DFT results

Crystal  Symmetry  Functional  Fermi-level density of states [per eV per atom]
LiTiVSe₄  Cm  r²SCAN  0.088